BLaO5Te (space group Pbca, no. 61) was studied in DFT-HSE06, where its calculated E_gap equals 5.37 eV.
the F6Fr2RhTl (110) surface (space group Fm-3m, no. 225) (6.5 Å thick layer) was studied in DFT-HSE06, where its calculated E_gap equals 4.10 eV.
PdPtGe (space group P-62m) was studied in DFT-HSE06, where its calculated E_gap equals 0.00 eV.
BaCo3La2O9 (space group Cm, no. 8) was studied in DFT-HSE06, where its calculated E_gap equals 0.23 eV.
Within optB86b-vdW, CuLiP2Sr2 (space group Pmm2, no. 25) (2/2 SL) is found to have a calculated E_gap of 0.00 eV.
AlIn2Sb3 (space group I-4m2, no. 119) was studied in GW (G0W0@r²SCAN), where its calculated E_gap equals 0.97 eV.
Within DFT-HSE06, NbSSe (space group P-6m2, no. 187) is found to have a calculated E_gap of 0.00 eV.
NaTl2Br3 (space group Immm) was studied in DFT-HSE06, where its calculated E_gap equals 3.01 eV.
BaFNaSe (space group P4/nmm, no. 129) was studied in DFT-HSE06, where its calculated E_gap equals 3.80 eV.
Within WC, RbTlSe (space group R3m) (on the lattice of RbTlS) is found to have a calculated E_gap of 1.34 eV.
CFe2Hf2Si2 (space group C2/m, no. 12) was studied in DFT-r2SCAN, where its calculated E_gap equals 0.00 eV.
Within M08-SO, GaMg2N4Sb (space group Pm, no. 6) is found to have a calculated E_gap of 4.17 eV.
AsBa2BiCa2S (space group I4mm, no. 107) was studied in vdW-DF, where its calculated E_gap equals 0.85 eV.
GeKP (space group P63mc, no. 186) was studied in DFT-HSE06, where its calculated E_gap equals 1.38 eV.
Within r²SCAN+D3(BJ), HfSn4Se10 (space group P-3m1) (-1.5% biaxial strain in the (0001) plane) is found to have a calculated E_gap of 0.71 eV.
Within HISS, the As4PSn5 (100) surface (space group I4/mmm, no. 139) (4.0 Å thick layer) is found to have a calculated E_gap of 0.00 eV.
Ba2Al2O5 (space group I-42m) was studied in PBEsol+D3, where its calculated E_gap equals 1.59 eV.
InGa2 (space group I4/mmm) (on the lattice of InSn2) was studied in DFT-HSE06 (remark: doubtful: it relaxed to a cell whose proportions differ from the given one's by over 8%), where its calculated E_gap equals 0.00 eV.
Within DFT-HSE06, F4Fr3Rb (space group Cmmm, no. 65) is found to have a calculated E_gap of 6.29 eV.
Within DFT-r2SCAN, CsMo2O8Tm (space group P-3m1, no. 164) (remark: 4f levels left out) is found to have a calculated E_gap of 4.50 eV.
Within DFT-HSE06, K2MoO6Pa (space group I4/mmm, no. 139) is found to have a calculated E_gap of 1.52 eV.
CsAg2Cl3 (space group Immm) was studied in DFT-HSE06, where its calculated E_gap equals 3.03 eV.
Within DFT-r2SCAN, Ce2WC2 (space group P42/mnm) is found to have a calculated E_gap of 0.00 eV.
HfS6V2 (space group P-31m, no. 162) was studied in DFT-r2SCAN, where its calculated E_gap equals 0.00 eV.
CSe2 (carbon diselenide) (space group P42/mnm, no. 136) was studied in DFT-HSE06, where its calculated E_gap equals 2.93 eV.
Within DFT-HSE06, NiPd2Te6 (space group C2/m, no. 12) is found to have a calculated E_gap of 0.00 eV.
Na3Ni2O6 (space group C2/m) was studied in DFT-HSE06, where its calculated E_gap equals 0.00 eV.
Al3As3GaSb (space group Amm2, no. 38) was studied in DFT-HSE06, where its calculated E_gap equals 0.88 eV.
Mn2PtS6 (space group C2/m, no. 12) was studied in DFT-HSE06, where its calculated E_gap equals 1.09 eV.
Within evGW@r²SCAN, C3H5NTe2 (space group P-1, no. 2) (P = 4 GPa) is found to have a calculated E_gap of 2.96 eV.
Within DFT-HSE06, BaCaTe4 (space group P4/nbm, no. 125) is found to have a calculated E_gap of 0.85 eV.
Within DFT-r2SCAN, BaF8SrZn2 (space group I-4, no. 82) is found to have a calculated E_gap of 5.74 eV.